Task: estimate the r2SCAN+U+rVV10 result for a (01-15)-oriented surface of Ni2Ge(BO3)2 (R-3, #148) (O-terminated, with NiBO2 beneath, from the bulk band edges).
Answer: surface electron affinity 2.9 eV

Q: What does r2SCAN+rVV10 give for amorphous Si75Na25 oxide (remark: a learned potential made the glass)?
A: The harmonic heat capacity (100 K) is 0.315 J/(g K), the harmonic heat capacity (150 K) is 0.470 J/(g K), the harmonic heat capacity (200 K) is 0.595 J/(g K), the harmonic heat capacity (250 K) is 0.697 J/(g K), the harmonic heat capacity (300 K) is 0.782 J/(g K) and the harmonic heat capacity (400 K) is 0.910 J/(g K).

Q: What does r2SCAN+rVV10 give for C13H12O2S2 (P-1)?
A: The electron mass (at 12° from [011]) is 4.0 m_e, the electron mass (at 13° from [110]) is 10 m_e and the electron mass (at 13° from [1−11]) is 21 m_e.

Q: What does SevenNet-0 (machine-learned potential) give for In6AlSb7 (R3m, #160)?
A: The energy of formation is -0.1 eV/atom.

Q: What does r2SCAN+rVV10 give for HgAsO3 (P-31m, #162)?
A: The bulk modulus is 106 GPa.

Q: What does DFT-r2SCAN give for FeNi9Ge2 (P4/mmm, #123)?
A: The field gradient Vzz (Fe) is 1.19 ×10²¹ V/m², the field gradient's asymmetry (Fe) is 0.00, the field gradient Vzz (Ge) is 0.64 ×10²¹ V/m², the field gradient's asymmetry (Ge) is 0.00, the quadrupole coupling size (Ge) is 3.04 MHz and the highest NQR line (Ge) is 0.507 MHz.

Q: What does DFT-r2SCAN give for Se substituting for N in 3R β-CuCNS (R3m) (1 in 13)?
A: The net spin moment of the cell is 1 μB and the largest spin moment on one atom is 0.372 μB.

Q: What does DFT-r2SCAN give for L21 LaAg2In?
A: The electrons per atom (filled shells, La 5d) is 2.5, the band centre from the Fermi level (filled shells, La 5d) is -2.11 eV, the electrons per atom (filled shells, La 4f) is 0.1, the band centre from the Fermi level (filled shells, La 4f) is -2.32 eV, the electrons per atom (filled shells, Ag 4d) is 9.7 and the band centre from the Fermi level (filled shells, Ag 4d) is -4.90 eV.

Task: estimate the DFT-r2SCAN result for NaCu3V4O12 (Im-3).
Answer: bulk over shear modulus 1.88, longitudinal sound speed 8.69 km/s, transverse sound speed 4.85 km/s, mean sound speed 5.40 km/s, Debye temperature 761 K and minimum lattice thermal conductivity 2.3 W/(m K)

Q: What does r2SCAN with HSE06 band edges give for the point defect Si_i in Ca4SiN4 (P21/c, #14) (in the growth regime where the defect forms most readily) (remark: further charges may be stable)?
A: The formation energy with Fermi level at valence band top (charge -2) is 8.37 eV.

Q: What does DFT-r2SCAN give for Zr2Co2Pt (P4/mbm, #127)?
A: The states at the Fermi level is 0.64 per eV per atom.

Task: estimate the r2SCAN+rVV10 shifted to the HSE06 gap result for C12H16Cl2N4Ni (P21/c, #14).
Answer: refractive index at long wavelengths 1.75, electronic permittivity 3.05, refractive index at 589 nm 1.78, birefringence at long wavelengths 0.169, birefringence at 589 nm 0.187 and Abbe number 31

Task: estimate the DFT-r2SCAN result for SrAu3In3 (Pmmn, #59).
Answer: states at the Fermi level per eV per atom of its element (Sr 4d) 0.33, states at the Fermi level per eV per atom of its element (Au 5d) 0.073, states at the Fermi level per eV per atom of its element (In 5s) 0.091 and states at the Fermi level per eV per atom of its element (In 5p) 0.39

Q: What does PET-OMAD-S (machine-learned potential) give for In5Ga2As7 (R3m, #160)?
A: The bulk modulus is 54 GPa.

Q: What does r2SCAN with HSE06 band edges give for the point defect V_P in Zn2SnSiP4 (I-4, #82) (in the growth regime where the defect forms most readily)?
A: The formation energy with Fermi level in mid gap is 1.96 eV.

Task: estimate the DFT-r2SCAN result for RbLi6NpO6 (R-3m, #166).
Answer: volume 11 Å³/atom

Task: estimate the HSE03 result for PdGa5 (P-62m) (remark: doubtful).
Answer: density of states within about 0.2 eV of the Fermi level 0.310 states/eV per atom

Q: What does HISS+SOC give for a (100)-oriented surface of Mg2HfO4 (C2/m, #12) (d_slab = 5.3 Å) (remark: doubtful: it includes the strain energy of another functional's geometry)?
A: The surface energy is 0.8 J/m2.

Q: What does DFT-r2SCAN give for Sr3PtCu (P21/m, #11)?
A: The energy of formation is -0.4 eV/atom.

Q: What does DFT-r2SCAN give for La3Cu2Zn2Si4 (Immm, #71)?
A: The plasma frequency is 3.26 eV, the rms Fermi velocity is 4.63 ×10⁵ m/s, the resistivity times mean free path is 22.6 ×10⁻¹⁶ Ω m², the lowest plasma frequency is 2.55 eV, the highest plasma frequency is 3.74 eV and the resistivity times mean free path along best axis is 17.6 ×10⁻¹⁶ Ω m².

Task: estimate the PET-OMAD-S (machine-learned potential) result for MoCu3 (P4/mmm, #123).
Answer: energy of formation 0.1 eV/atom

Task: estimate the DFT-r2SCAN result for YPd4Zn2Al (R-3m, #166).
Answer: volume 16 Å³/atom

Q: What does r2SCAN+rVV10 give for Rb6AuI3Br2 (C2/m, #12)?
A: The energy of formation is -1.5 eV/atom.

Task: estimate the r2SCAN+rVV10 result for C13H18ClNO (P-1).
Answer: electrons per atom (filled shells, N 2p) 3.3, band centre from the valence band top (filled shells, N 2p) -4.83 eV, electrons per atom (filled shells, Cl 3p) 4.9 and band centre from the valence band top (filled shells, Cl 3p) -2.68 eV

Task: estimate the DFT-r2SCAN result for a (100)-oriented surface of PtSnTe (Pca21, #29) (d_slab = 13.0 Å).
Answer: density of states within about 0.2 eV of the Fermi level 0.357 states/eV per atom

Q: What does DFT-HSE06 give for TiBiS2 (P-6m2, #187)?
A: The lowest optical phonon at the zone centre (negative if imaginary) is 47.43 cm⁻¹.

Task: estimate the DFT-r2SCAN result for MgAl6O10 (Cm).
Answer: highest polar longitudinal frequency 925 cm-1

Q: What does PBEsol, with the gap widened to HSE06's give for ZnAl2GeN4 (I-42m)?
A: The electronic permittivity with the gap widened to HSE06's is 4.6 and the static permittivity with the gap widened to HSE06's is 8.6.

Q: What does DFT-r2SCAN give for Zr3TaC4 (Pm-3m, #221)?
A: The theoretical band gap is 0.0 eV.

Task: estimate the r2SCAN+rVV10 result for C2H6O2 (P212121).
Answer: vibrational free energy (50 K) 239 meV/atom, vibrational free energy (100 K) 238 meV/atom, vibrational free energy (200 K) 232 meV/atom, vibrational free energy (298 K) 224 meV/atom, vibrational free energy (600 K) 181 meV/atom and vibrational free energy (1000 K) 91 meV/atom

Q: What does DFT-r2SCAN give for RbCrO3Cl (P21/c, #14)?
A: The highest phonon frequency is 1045 cm-1, the highest longitudinal phonon frequency at gamma is 1045 cm-1, the mean phonon frequency is 317 cm-1, the Debye temperature of the mean phonon frequency is 608 K, the widest phonon gap is 492 cm-1 and the zero point energy is 59.0 meV/atom.

Task: estimate the DFT-r2SCAN result for Ba2Au4Zn3Al (P-4m2).
Answer: reflectance (450 nm) 66 %, reflectance (550 nm) 61 %, reflectance (633 nm) 66 % and reflectance (650 nm) 67 %